Computed values

monoclinic La5Si2O12 (space group C2/m) by r2SCAN -> mean Si-site bond distance (CN = 6) 1.840 Å